DFT results

When Fe3 Zn2 [P-1] is calculated with r2SCAN, the G is 57.5 GPa, the E-modulus is 152 GPa, the ν is 0.32, the calculated density is 7.93 g/cm3, the bulk modulus under hydrostatic loading is 138 GPa and the elastic anisotropy (universal index) is 5.0.